CaNiGeN (P4/nmm) by DFT-r2SCAN → cell volume 117.6 Å³, number of formula units Z 2
cubic CaSi2 (P4132) by PET-OMat-S (machine-learned potential) → unit cell volume 259.7 Å³, number of atoms in the cell 12
orthorhombic AlCu2 (Cmc21) by DFT (LDA) → volume of the conventional unit cell 147.2 Å³, number of atoms in the cell 12
orthorhombic NbV2CN2 (Amm2) by DFT-PBEsol → unit cell volume 117.3 Å³, number of formula units Z 2
hexagonal Sn2W (P6222) by AM05 (remark: doubtful) → unit-cell volume 171.1 Å³, number of formula units Z 3
monoclinic K3BN2 (P21/c) by DFT-r2SCAN → unit-cell volume (Z = 4) 466.1 Å³
fluorite-type SiO2 (Fm-3m) by DFT-PBEsol → unit cell volume 95.46 Å³, number of atoms in the cell 12
orthorhombic Cr3Ti2ZrGe3 (Amm2) by DFT-r2SCAN → cell volume V (18 atoms) 283.5 Å³
rhombohedral VWTa3C5 (R3m) by DFT-PBE → cell volume V (hexagonal axes) 320.0 Å³, number of formula units Z 3
rutile FeF2 by DFT-PBE (remark: doubtful: it relaxed to a cell whose proportions differ from the given one's by over 8%) → unit cell volume (Z = 2) 75.39 Å³
monoclinic C14H18Ag2Br4N2 (P21/c) by r2SCAN+rVV10 → unit cell volume 968.8 Å³, number of formula units Z 2, volume per atom 12.11 Å³
PbHgS2 (P3m1) by rSCAN → unit cell volume 122.0 Å³, number of formula units Z 1, volume per atom 30.50 Å³
trigonal VMnInBr6 (P312) by mBEEF → cell volume V 272.2 Å³, number of formula units Z 1
SnTiTe4 (P2/m) by r2SCAN+rVV10 → conventional cell volume 183.2 Å³, number of atoms in the cell 6, volume per atom 30.53 Å³
trigonal Sn2Sr (P-3m1) by DFT-PBEsol → conventional cell volume (3 atoms) 95.78 Å³
cubic AlNiRuHf (F-43m) by DFT-HSE06 → cell volume V 232.6 Å³, number of formula units Z 4, volume per atom 14.54 Å³
monoclinic MoO2Br2 (Cc) by r2SCAN+rVV10 → cell volume V (20 atoms) 447.3 Å³
trigonal Mg2Cd2S3Te (P3m1) by DFT-r2SCAN → unit cell volume 210.6 Å³, number of atoms in the cell 8
tetragonal InZn2AuSe4 (I-42m) by PET-OMAD-S (machine-learned potential) → volume of the conventional unit cell 394.0 Å³, number of formula units Z 2, volume per atom 24.63 Å³
ReTe2 (P-1) by r2SCAN+rVV10 → unit cell volume 309.5 Å³, number of atoms in the cell 12
monoclinic GaAl2Li3O6 (Cm) by DFT-PBEsol → cell volume (Z = 2) 247.4 Å³, volume per atom 10.31 Å³
tetragonal ScSi2TaO8 (I-4m2) by MACE-MPA-0 (machine-learned potential) → unit cell volume 258.1 Å³, number of atoms in the cell 24, volume per atom 10.75 Å³
hexagonal MoHfN2 (P-6m2) by DFT-HSE06 → cell volume 43.16 Å³, number of formula units Z 1, volume per atom 10.79 Å³
tellurantimony (Sb2Te3) by AM05 → volume of the unit cell (hexagonal axes) 504.6 Å³, number of formula units Z 3